RuW2Nb2C5 in P3m1 was studied in OFR2, where its mean density of states in a window of roughly ±0.2 eV centred on EF equals 0.367 states/eV per atom.
1T-moly disulfide (pressurized to 2 GPa) was studied in v2-sregTM, where its mean density of states in a window of roughly ±0.2 eV centred on EF equals 0.414 states/eV per atom and its Fermi-surface average of vF equals 3.966 10⁵ m/s.
InCuPdHf in F-43m (ε_biax = +1.5% in the (110) plane) was studied in DFT (LDA), where its mean density of states in a window of roughly ±0.2 eV centred on EF equals 0.395 states/eV per atom and its Fermi-surface average of vF equals 5.063 10⁵ m/s.
Within LAK, KZn2Cd2As3 in R-3m is found to have a mean density of states in a window of roughly ±0.2 eV centred on EF of 0.040 states/eV per atom.